At the DFT (LDA) level, Sn3C in R-3m shows a conventional cell volume (hexagonal axes, 24 atoms) of 525.1 Å³.
At the DFT-r2SCAN level, WMoO6 in P4212 shows a conventional cell volume of 217.1 Å³ and a number of atoms in the cell of 16.
At the PBE+U level, Li2Co2Ta2O9 in P-3c1 shows a conventional cell volume of 299.4 Å³ and a number of atoms in the cell of 30.
According to DFT-PBEsol, AlInPAs in P3m1 has a conventional cell volume (4 atoms) of 96.44 Å³.
At the DFT-HSE06 level, HfBaTe3 in R-3c shows a conventional cell volume (hexagonal axes, Z = 6) of 1047 Å³.
At the DFT-PBEsol level, lanthanum tantalate (LaTaO4) in C2/m shows a conventional cell volume (Z = 4) of 396.1 Å³.
At the r2SCAN+rVV10 level, MnN2H4 in I-42d shows a conventional cell volume of 260.7 Å³, a number of atoms in the cell of 28 and a volume per atom of 9.310 Å³.
According to r2SCAN+rVV10, CdSbAs in P3m1 has a conventional cell volume (Z = 1) of 73.26 Å³ and a volume per atom of 24.42 Å³.
At the DFT-r2SCAN level, Ta3Si2 in P4/mbm shows a conventional cell volume of 156.2 Å³ and a number of atoms in the cell of 10.
At the optB88-vdW level, rock-salt ZrN in Fm-3m shows a conventional cell volume of 98.18 Å³ and a number of formula units Z of 4.
According to PET-MAD-S 1.6 (machine-learned potential), α-zirconium monosilicide in Pnma has a conventional cell volume of 141.6 Å³ and a number of formula units Z of 4.
At the DFT-HSE06 level, CoFeNbSi in F-43m shows a conventional cell volume (Z = 4) of 198.7 Å³.
According to PET-OMat-S (machine-learned potential), AlBAsSb in Pmm2 has a conventional cell volume of 85.12 Å³, a number of atoms in the cell of 4 and a volume per atom of 21.28 Å³.
At the DFT-PBEsol level, Mo6NbTa5 in Immm shows a conventional cell volume of 391.8 Å³ and a number of formula units Z of 2.
According to DFT-HSE06, NiPt5Cu4Ga2 in C2/m has a conventional cell volume (24 atoms) of 323.8 Å³ and a volume per atom of 13.49 Å³.
At the DFT-PBEsol level, In2Mg3S6 in C2/m shows a conventional cell volume (Z = 2) of 438.7 Å³.
At the r2SCAN+U+rVV10 level, Co2BeO4 in P6_3mc shows a conventional cell volume of 225.4 Å³ and a number of formula units Z of 4.
According to r2SCAN+rVV10, C8H9FN6O in P-1 has a conventional cell volume (50 atoms) of 447.5 Å³ and a volume per atom of 8.950 Å³.
According to DFT-r2SCAN, La5Ru19P12 in P-62m has a conventional cell volume of 555.8 Å³ and a number of atoms in the cell of 36.
At the DFT-r2SCAN level, InLa in Cmcm shows a conventional cell volume (Z = 8) of 481.9 Å³.
According to PET-MAD-S 1.6 (machine-learned potential), PtMg2SrGe in I4mm has a conventional cell volume of 224.9 Å³ and a number of atoms in the cell of 10.
According to DFT-HSE06, SnIn7Pt4Rh2 in Pm has a conventional cell volume of 290.5 Å³ and a number of formula units Z of 1.
At the DFT-PBEsol level, indium bismuthide (InBi) in P6_3/mmc shows a conventional cell volume (4 atoms) of 119.8 Å³ and a volume per atom of 29.96 Å³.
According to DFT-PBEsol, Ge7Si in Cm has a conventional cell volume of 358.8 Å³ and a number of formula units Z of 2.
At the DFT-r2SCAN level, Ni4Zn2AlGe in R-3m shows a conventional cell volume (hexagonal axes) of 281.5 Å³ and a number of atoms in the cell of 24.
At the DFT-r2SCAN level, OsZrP in Pnma shows a conventional cell volume (12 atoms) of 184.4 Å³.
According to DFT-PBE, AlCNi3 in Pm-3m has a conventional cell volume (5 atoms) of 53.73 Å³.
At the DFT-r2SCAN level, RhAgF4 in P2_1/c shows a conventional cell volume of 157.3 Å³ and a number of atoms in the cell of 12.
According to DFT-r2SCAN, SnPtLaSi in P2_1/m has a conventional cell volume of 180.6 Å³ and a number of atoms in the cell of 8.
At the DFT-r2SCAN level, Ho5Ni2Sb in I4/mcm shows a conventional cell volume (32 atoms) of 754.6 Å³.
At the SevenNet-0+D3(BJ) (machine-learned potential) level, cesium silver bismuth bromide (Cs2AgBiBr6) in I4/mmm shows a conventional cell volume (Z = 2) of 723.2 Å³ and a volume per atom of 36.16 Å³.
At the DFT-PBEsol level, Ni2PtFe2 in I4mm shows a conventional cell volume of 118.2 Å³ and a number of formula units Z of 2.